Computed values

NbIr3(100)/Au(111) interface, fit 2; r2SCAN+rVV10; work of separation 3.79 J/m²; shortest distance across 2.82 Å; contact potential -0.175 eV
MoC(10-10)/GaSb(100) interface; r2SCAN+rVV10; shortest distance across 2.15 Å
RuN3O3I (space group P63mc, No. 186), at the lattice parameters of RuN3O3Br; DFT (LDA) (remark: doubtful); hole mass (harmonic mean over directions) 2.805 m_e
Lu2Cs2Sb2S (space group I4/mmm, No. 139), recoil-free γ-ray resonance absorption by antimony-121; r2SCAN+rVV10; isomer shift against InSb (Sb) 1.10 mm/s; quadrupole coupling (Sb) 3.27 mm/s; field gradient Vzz (Sb) -7.47 ×10²¹ V/m²; field gradient's asymmetry (Sb) 0.00